Simulation summary

[PET-OMAD-S (machine-learned potential)] tetragonal Nb3Mo intermetallic [No. 123]: mean atomic volume = 16.9 A^3/atom
[r²SCAN] Li2Pt3S4 [P21/c]: average QTAIM atomic volume of Li = 3.4 Å^3, average QTAIM atomic volume of Pt = 20.3 Å^3, average QTAIM atomic volume of S = 19.7 Å^3